Q: What does r2SCAN with HSE06 band edges give for a chromium-for-silicon substitution in BaSi4O9 (P321, trigonal) (6g site at (0.15, 0.66, 0.41))?
A: The zero phonon line (hole capture at charge -1) is 3.70 eV, the relaxation energy (hole capture at charge -1) is 1.26 eV, the mean phonon energy (hole capture at charge -1) is 83 meV, the lower bound on the Huang Rhys factor (hole capture at charge -1) is 15.2, the classical barrier to nonradiative capture (hole capture at charge -1) is 1.18 eV and the emission peak if radiative (hole capture at charge -1) is 2.44 eV.

Q: What does r2SCAN with HSE06 band edges give for a vacant sulfur site in AgCuCdSiS4 (I-4, tetragonal)?
A: The zero phonon line (electron capture at charge +2) is 1.38 eV, the relaxation energy (electron capture at charge +2) is 1.12 eV, the mean phonon energy (electron capture at charge +2) is 19 meV, the lower bound on the Huang Rhys factor (electron capture at charge +2) is 58.8 and the classical barrier to nonradiative capture (electron capture at charge +2) is 0.02 eV.

Q: What does r2SCAN with HSE06 band edges give for Rh on Al's site in α-Al2O3 (R-3c) (remark: further charges may be stable)?
A: The zero phonon line (hole capture at charge -1) is 5.58 eV, the relaxation energy (hole capture at charge -1) is 1.50 eV, the mean phonon energy (hole capture at charge -1) is 77 meV, the lower bound on the Huang Rhys factor (hole capture at charge -1) is 19.4, the classical barrier to nonradiative capture (hole capture at charge -1) is 2.78 eV and the emission peak if radiative (hole capture at charge -1) is 4.08 eV.

Q: What does r2SCAN with HSE06 band edges give for an aluminum-for-silicon substitution in HP2-SiS2 (site multiplicity 4, Wyckoff letter e, coordinates 0.37 0.13 0.0) (remark: further charges may be stable)?
A: The zero phonon line (electron capture at charge 0) is 2.76 eV, the relaxation energy (electron capture at charge 0) is 0.41 eV, the mean phonon energy (electron capture at charge 0) is 50 meV, the lower bound on the Huang Rhys factor (electron capture at charge 0) is 8.2, the classical barrier to nonradiative capture (electron capture at charge 0) is 3.31 eV and the emission peak if radiative (electron capture at charge 0) is 2.34 eV.

Task: estimate the r2SCAN with HSE06 band edges result for an iron-for-hafnium substitution in Bi6HfO8(PO4)2 (C2, monoclinic) (remark: further charges may be stable).
Answer: zero phonon line (electron capture at charge 0) 2.70 eV, relaxation energy (electron capture at charge 0) 1.10 eV, mean phonon energy (electron capture at charge 0) 75 meV, lower bound on the Huang Rhys factor (electron capture at charge 0) 14.7, classical barrier to nonradiative capture (electron capture at charge 0) 0.58 eV and emission peak if radiative (electron capture at charge 0) 1.60 eV

Task: estimate the r2SCAN with HSE06 band edges result for potassium on the scandium site in KScO2 (R-3m, rhombohedral) (remark: further charges may be stable).
Answer: zero phonon line (electron capture at charge -1) 3.66 eV, relaxation energy (electron capture at charge -1) 1.10 eV, mean phonon energy (electron capture at charge -1) 51 meV, lower bound on the Huang Rhys factor (electron capture at charge -1) 21.7, classical barrier to nonradiative capture (electron capture at charge -1) 1.48 eV and emission peak if radiative (electron capture at charge -1) 2.56 eV

Task: estimate the r2SCAN with HSE06 band edges result for a zirconium-for-yttrium substitution in Y(CN2)F (P2_1/m, monoclinic).
Answer: zero phonon line (hole capture at charge 0) 3.25 eV, relaxation energy (hole capture at charge 0) 0.74 eV, mean phonon energy (hole capture at charge 0) 88 meV, lower bound on the Huang Rhys factor (hole capture at charge 0) 8.4, classical barrier to nonradiative capture (hole capture at charge 0) 2.15 eV and emission peak if radiative (hole capture at charge 0) 2.52 eV

Task: estimate the r2SCAN+rVV10 with HSE06 band edges result for a lithium-for-zinc substitution in ZnIn2Se2S2 (P1, triclinic) (remark: further charges may be stable).
Answer: zero phonon line (electron capture at charge 0) 1.77 eV, relaxation energy (electron capture at charge 0) 0.41 eV, mean phonon energy (electron capture at charge 0) 24 meV, lower bound on the Huang Rhys factor (electron capture at charge 0) 17.5, classical barrier to nonradiative capture (electron capture at charge 0) 1.11 eV and emission peak if radiative (electron capture at charge 0) 1.36 eV

Task: estimate the r2SCAN with HSE06 band edges result for an antimony-for-germanium substitution in Ag2MgGeS4 (I-4, tetragonal).
Answer: zero phonon line (hole capture at charge 0) 1.35 eV, relaxation energy (hole capture at charge 0) 0.38 eV, mean phonon energy (hole capture at charge 0) 34 meV, lower bound on the Huang Rhys factor (hole capture at charge 0) 11.2, classical barrier to nonradiative capture (hole capture at charge 0) 0.61 eV and emission peak if radiative (hole capture at charge 0) 0.97 eV

Q: What does r2SCAN+rVV10 with HSE06 band edges give for Mn on Pt's site in 1T-PtS2 (P-3m1)?
A: The zero phonon line (hole capture at charge -1) is 0.90 eV, the relaxation energy (hole capture at charge -1) is 0.14 eV, the mean phonon energy (hole capture at charge -1) is 32 meV and the emission peak if radiative (hole capture at charge -1) is 0.77 eV.

Q: What does r2SCAN with HSE06 band edges give for Sr vacancy in SrY2O4 (Pnma) (remark: further charges may be stable)?
A: The zero phonon line (electron capture at charge -1) is 4.38 eV, the relaxation energy (electron capture at charge -1) is 1.25 eV, the mean phonon energy (electron capture at charge -1) is 48 meV, the lower bound on the Huang Rhys factor (electron capture at charge -1) is 26.3, the classical barrier to nonradiative capture (electron capture at charge -1) is 1.94 eV and the emission peak if radiative (electron capture at charge -1) is 3.12 eV.

Q: What does r2SCAN with HSE06 band edges give for an antimony-for-germanium substitution in BaCu2GeS4 (P3_121, trigonal)?
A: The zero phonon line (electron capture at charge +1) is 1.21 eV, the relaxation energy (electron capture at charge +1) is 0.36 eV, the mean phonon energy (electron capture at charge +1) is 38 meV, the lower bound on the Huang Rhys factor (electron capture at charge +1) is 9.4, the classical barrier to nonradiative capture (electron capture at charge +1) is 0.50 eV and the emission peak if radiative (electron capture at charge +1) is 0.85 eV.